Computed values

GaBNAs in P6̄m2 / r²SCAN+rVV10 / volume of the conventional unit cell (Z = 1) 64.13 Å³
Zr8GeSi7O32 in I-4 / PBE0 / unit cell volume 945.6 Å³ / number of formula units Z 2 / volume per atom 9.850 Å³